First-principles data

Ag3AuZn2O8 (P-1) | MACE-MPA-0 (machine-learned potential) | wavenumber of the lowest-lying optical phonon at the Brillouin zone centre (negative if imaginary): 80.48 cm^-1
AuAg$_2$ (#139), biaxially strained by +3% in the (001) plane | r2SCAN | wavenumber of the lowest-lying optical phonon at the Brillouin zone centre (negative if imaginary): 87.88 cm^-1
Ga$_3$Ni$_2$Co (#123), at 6 GPa | SevenNet-0 (machine-learned potential) | wavenumber of the lowest-lying optical phonon at the Brillouin zone centre (negative if imaginary): 104.5 cm^-1
In$_6$AgAuNi$_4$ (#10) | PET-OMat-S (machine-learned potential) | wavenumber of the lowest-lying optical phonon at the Brillouin zone centre (negative if imaginary): 35.71 cm^-1
ZnCoPtZr (#119) | r2SCAN | wavenumber of the lowest-lying optical phonon at the Brillouin zone centre (negative if imaginary): 139.0 cm^-1
Ag3PS4 (Pmn21) | r2SCAN | wavenumber of the lowest-lying optical phonon at the Brillouin zone centre (negative if imaginary): 23.71 cm^-1
C$_2$HgN$_2$Se$_2$ (#14) | r2SCAN+D3(BJ) | wavenumber of the lowest-lying optical phonon at the Brillouin zone centre (negative if imaginary): 13.34 cm^-1
AlW$_2$ (#139), using the V$_2$Al cell parameters | r2SCAN | wavenumber of the lowest-lying optical phonon at the Brillouin zone centre (negative if imaginary): 173.3 cm^-1
HgLi$_2$SiS$_2$Se$_2$ (#42) | r2SCAN | wavenumber of the lowest-lying optical phonon at the Brillouin zone centre (negative if imaginary): 37.67 cm^-1
LiAlSe2O8 (C2/m) | r2SCAN+D3(BJ) | wavenumber of the lowest-lying optical phonon at the Brillouin zone centre (negative if imaginary): 137.4 cm^-1 | average high-frequency dielectric constant: 2.949 | long-wavelength refractive index n$_∞$ averaged over polarisation directions: 1.717
silicon monotelluride (#36), biaxially strained by -3% in the (010) plane | rev-vdW-DF2 | wavenumber of the lowest-lying optical phonon at the Brillouin zone centre (negative if imaginary): 58.31 cm^-1
fluorite-type CoSi2 (Fm-3m) | PET-OMat-S (machine-learned potential) | wavenumber of the lowest-lying optical phonon at the Brillouin zone centre (negative if imaginary): 319.7 cm^-1
Ga$_2$Fe$_2$S$_5$ (#164) | r2SCAN+rVV10 (remark: not the ground state; doubtful: the cell may not be fully relaxed) | wavenumber of the lowest-lying optical phonon at the Brillouin zone centre (negative if imaginary): -380.9 cm^-1
CaB2GeO6 (R-3) | PBEsol | wavenumber of the lowest-lying optical phonon at the Brillouin zone centre (negative if imaginary): 180.9 cm^-1 | average high-frequency dielectric constant: 3.362 | long-wavelength refractive index n$_∞$ averaged over polarisation directions: 1.833 | signed birefringence (n$_ε$ − n$_ω$): -0.139
Zn$_2$CdBeSe$_4$ (#160) | SevenNet-0 (machine-learned potential) | wavenumber of the lowest-lying optical phonon at the Brillouin zone centre (negative if imaginary): 34.72 cm^-1
SnIn$_3$AgAu (#25) | PET-MAD-S 1.6 (machine-learned potential) | wavenumber of the lowest-lying optical phonon at the Brillouin zone centre (negative if imaginary): 38.58 cm^-1
InZr$_2$N MAX phase, biaxially strained by +1% in the (11$\bar{2}$0) plane | PBEsol | wavenumber of the lowest-lying optical phonon at the Brillouin zone centre (negative if imaginary): 63.57 cm^-1
SnAs$_2$Te$_4$ (#166) | optB88-vdW | wavenumber of the lowest-lying optical phonon at the Brillouin zone centre (negative if imaginary): -42.27 cm^-1
BiTaNa$_2$O$_6$ (#146) | r2SCAN | wavenumber of the lowest-lying optical phonon at the Brillouin zone centre (negative if imaginary): 61.41 cm^-1 | average high-frequency dielectric constant: 5.098 | long-wavelength refractive index n$_∞$ averaged over polarisation directions: 2.258 | signed birefringence (n$_ε$ − n$_ω$): 0.027
RhNb (#10), at 12 GPa | PET-OMat-S (machine-learned potential) | wavenumber of the lowest-lying optical phonon at the Brillouin zone centre (negative if imaginary): 93.15 cm^-1
GaAgFr$_2$F$_6$ (#225), biaxially strained by -1.5% in the (111) plane | r2SCAN | wavenumber of the lowest-lying optical phonon at the Brillouin zone centre (negative if imaginary): 60.97 cm^-1
Ru$_4$WTa (#65) | PET-OMat-S (machine-learned potential) | wavenumber of the lowest-lying optical phonon at the Brillouin zone centre (negative if imaginary): 60.62 cm^-1
ordered GaP$_{0.75}$As$_{0.25}$ (#166) | r2SCAN | wavenumber of the lowest-lying optical phonon at the Brillouin zone centre (negative if imaginary): -38.87 cm^-1
Cr$_2$CSn (#194) | HSE06 (remark: doubtful) | wavenumber of the lowest-lying optical phonon at the Brillouin zone centre (negative if imaginary): 66.93 cm^-1